Calculated properties

- LiMgZn2GaO5 [P21]: r2SCAN volume of the unit cell 456.4 Å³, number of formula units Z 4, volume per atom 11.41 Å³
- intermetallic Ca2FePt3 [P63/mmc]: r2SCAN volume of the unit cell (Z = 2) 219.4 Å³
- cesium potassium hydride Cs3KH4 [Pm-3m]: LDA volume of the unit cell 214.1 Å³, number of formula units Z 1
- thallium iridium sulfide TlIrS2 [P63/mmc]: PBEsol volume of the unit cell (8 atoms) 158.6 Å³
- Ti4GaC2S [P-6m2]: r2SCAN volume of the unit cell 104.5 Å³, number of formula units Z 1
- francium thallium indium chloride Fr2TlIn3Cl6 [Amm2]: PBEsol (remark: doubtful: the cells may differ in a second way, such as a distortion that only some of them made, so their differences needn't come from the stated change) volume of the unit cell (Z = 2) 859.4 Å³, volume per atom 35.81 Å³
- ordered Hf0.5Zr0.5O2 [I41/a]: vdW-DF3-opt1 volume of the unit cell (24 atoms) 265.2 Å³
- Ba3AsN [Pnma]: r²SCAN+rVV10 volume of the unit cell (Z = 4) 618.2 Å³
- alpha-Ta2C [P-3m1]: AM05 volume of the unit cell 40.73 Å³, number of formula units Z 1, volume per atom 13.58 Å³
- Cs3F2Cl [P-3m1]: r²SCAN+rVV10 volume of the unit cell (Z = 1) 182.9 Å³
- intermetallic AuIn2 [Fm-3m]: r²SCAN+SOC volume of the unit cell 281.3 Å³, number of formula units Z 4, volume per atom 23.44 Å³
- LiScU2O4Cl8 [P-1]: r²SCAN+rVV10 volume of the unit cell (16 atoms) 354.7 Å³
- nickel vanadium fluoride NiVF4 [Cmmm]: r2SCAN volume of the unit cell (Z = 2) 139.8 Å³, volume per atom 11.65 Å³
- tin indium tantalum oxide Sn2InTaO6 [P4/mmm]: PBE volume of the unit cell 140.6 Å³, number of formula units Z 1, volume per atom 14.06 Å³
- ordered Sn1.5Ge0.5C [I-4m2]: r2SCAN volume of the unit cell (12 atoms) 236.9 Å³
- calcium bismuth oxide Ca4Bi6O13 [Amm2]: r2SCAN volume of the unit cell (Z = 2) 749.8 Å³